First-principles data

CsVCl₆ (space group F4̄3m) by r²SCAN -> unit cell volume (Z = 4) 1054 Å³, volume per atom 32.95 Å³
wurtzite MgTe (space group P63mc) by PBEsol+D3(BJ) -> unit cell volume 131.2 Å³, number of formula units Z 2